Simulation summary

1. La4Mn3RuSi4 (P-4m2, No. 115): r2SCAN log moment slope with log volume 0.53, hydrostatic bulk modulus 57.2 GPa
2. TiTa8 (I4/mmm): r2SCAN log moment slope with log volume 9.80, hydrostatic bulk modulus 186 GPa
3. Sc6Ga2O (Fm-3m, No. 225): r2SCAN log moment slope with log volume 0.72, hydrostatic bulk modulus 86.1 GPa
4. HfV2Mn3 (P4/mmm, No. 123): r2SCAN log moment slope with log volume 1.42
5. Sc6RuGe2 (P-62m, No. 189): r2SCAN log moment slope with log volume -0.14, hydrostatic bulk modulus 88.9 GPa
6. MnRu3Al2 (Cmmm, No. 65): r2SCAN log moment slope with log volume 1.65, hydrostatic bulk modulus 215 GPa
7. Sc6MnRh5 (Immm): r2SCAN log moment slope with log volume 0.98
8. C36 MgNi2 (P63/mmc): r2SCAN log moment slope with log volume 2.48, hydrostatic bulk modulus 137 GPa